Computed values

formula & space group & method & remark & ΔE relative to Cmmm [meV/atom] \\
\hline
Li7Cu & Pmmm & HSEsol & doubtful: it includes the strain energy of another functional's geometry & 1.33 \\